Cs2Be2BrCl5 in Cm was studied in HSE06 (remark: doubtful: it includes the strain energy of another functional's geometry), where its energy of mixing from CsBeCl3 and CsBeBr3 in the C2/m structure equals 4.786 meV/atom.